Simulation summary

Calculations on Hf2ZrN4 in Cmcm with HSE06 + spin-orbit coupling yield a Seebeck tensor component Saa at 600 K without doping of -613 μV K⁻¹, a Seebeck tensor component Saa at 900 K without doping of -416 μV K⁻¹, an undoped thermopower at 600 K with ∇T along b of -302 μV K⁻¹, an undoped thermopower at 900 K with ∇T along b of -202 μV K⁻¹, a thermopower S (undoped, c direction, 600 K) of 226 μV K⁻¹ and a thermopower S (undoped, c direction, 900 K) of 175 μV K⁻¹.

Calculations on Ba8Bi4OF2 in I4/mmm, no. 139 with HSE06 + spin-orbit coupling yield a Seebeck tensor component Saa at room temperature without doping of 334 μV K⁻¹, a Seebeck tensor component Saa at 600 K without doping of 156 μV K⁻¹ and a Seebeck tensor component Saa at 900 K without doping of 87 μV K⁻¹.

With HSE06 + spin-orbit coupling, we obtain for SbTeI in C2/m an intrinsic S at 600 K of -516 μV K⁻¹ and an intrinsic S at 900 K of -344 μV K⁻¹.

With r2SCAN + spin-orbit coupling, we obtain for Ag2CuAsS4 in I-4, no. 82 (remark: The undoped crystal's own electrons and holes change the coefficient by 10 μV/K or more up to 10¹⁸ per cm³ at 600 K and up to 10¹⁹ at 900 K, and the second set's often at heavier doping and lower temperature too. Those values, of which some even have their sign reversed, hang on the gap, and on giving electrons and holes the same relaxation time. r2SCAN usually makes a gap too narrow. HSE06 gives these bands a gap of 1.34 eV) a Seebeck tensor component Saa at room temperature without doping of -654 μV K⁻¹, a Seebeck tensor component Saa at 600 K without doping of -291 μV K⁻¹, a Seebeck tensor component Saa at 900 K without doping of -184 μV K⁻¹, a thermopower S (undoped, c direction, 300 K) of -677 μV K⁻¹, a thermopower S (undoped, c direction, 600 K) of -307 μV K⁻¹ and a thermopower S (undoped, c direction, 900 K) of -163 μV K⁻¹.

With HSE06 + spin-orbit coupling, we obtain for HgZnSe2 in Pna21 an intrinsic S at 600 K of -659 μV K⁻¹ and an intrinsic S at 900 K of -437 μV K⁻¹.

Calculations on YNb3S6 in P6_3/mcm, no. 193 with r2SCAN + spin-orbit coupling (remark: The undoped crystal's own electrons and holes change the coefficient by 10 μV/K or more up to 10¹⁸ per cm³ at 600 K and up to 10¹⁹ at 900 K, and the second set's often at heavier doping and lower temperature too. Those values hang on the gap, and on giving electrons and holes the same relaxation time. r2SCAN usually makes a gap too narrow. HSE06 gives these bands a gap of 0.85 eV) yield a Seebeck tensor component Saa at 900 K without doping of 31 μV K⁻¹.

Calculations on SnS in Cmc2_1, no. 36 with r2SCAN + spin-orbit coupling yield a Seebeck tensor component Saa at 600 K without doping of 234 μV K⁻¹, a Seebeck tensor component Saa at 900 K without doping of 61 μV K⁻¹, an undoped thermopower at 600 K with ∇T along b of -780 μV K⁻¹, an undoped thermopower at 900 K with ∇T along b of -579 μV K⁻¹, a thermopower S (undoped, c direction, 600 K) of 601 μV K⁻¹ and a thermopower S (undoped, c direction, 900 K) of 298 μV K⁻¹.

With r2SCAN + spin-orbit coupling, we obtain for TeSe3O in P1 (remark: The undoped crystal's own electrons and holes change the coefficient by 10 μV/K or more up to 10¹⁸ per cm³ at 900 K, and the second set's often at heavier doping and lower temperature too. Those values hang on the gap, and on giving electrons and holes the same relaxation time. r2SCAN usually makes a gap too narrow. HSE06 gives these bands a gap of 1.70 eV) an intrinsic S at 600 K of 334 μV K⁻¹ and an intrinsic S at 900 K of 230 μV K⁻¹.

Calculations on Ag2GeSeS2 in Cmc2_1, no. 36 with HSE06 + spin-orbit coupling yield a Seebeck tensor component Saa at 900 K without doping of -590 μV K⁻¹, an undoped thermopower at 900 K with ∇T along b of -573 μV K⁻¹ and a thermopower S (undoped, c direction, 900 K) of -562 μV K⁻¹.

With r2SCAN + spin-orbit coupling, we obtain for HfTi2N4 in Cmcm, no. 63 (remark: The undoped crystal's own electrons and holes change the coefficient by 10 μV/K or more up to 10²¹ per cm³ at 300 K, up to 10²¹ at 600 K and up to 10²¹ at 900 K, and the second set's often at heavier doping and lower temperature too. Those values hang on the overlap, and on giving electrons and holes the same relaxation time. r2SCAN can close a real gap. HSE06 gives these bands no gap) a Seebeck tensor component Saa at room temperature without doping of -23 μV K⁻¹, a Seebeck tensor component Saa at 600 K without doping of -41 μV K⁻¹, a Seebeck tensor component Saa at 900 K without doping of -50 μV K⁻¹, an undoped thermopower at room temperature with ∇T along b of -2 μV K⁻¹, an undoped thermopower at 600 K with ∇T along b of -1 μV K⁻¹ and an undoped thermopower at 900 K with ∇T along b of 7 μV K⁻¹.

Calculations on Ge7Si25 in P1, no. 1 with r2SCAN + spin-orbit coupling (remark: The undoped crystal's own electrons and holes change the coefficient by 10 μV/K or more up to 10¹⁹ per cm³ at 900 K, and the second set's often at heavier doping and lower temperature too. Those values hang on the gap, and on giving electrons and holes the same relaxation time. r2SCAN usually makes a gap too narrow. HSE06 gives these bands a gap of 1.04 eV) yield an intrinsic S at 600 K of -51 μV K⁻¹ and an intrinsic S at 900 K of -8 μV K⁻¹.

Calculations on CaMg2As2 in P-3m1, no. 164 with HSE06 + spin-orbit coupling yield an intrinsic S at 900 K of -321 μV K⁻¹.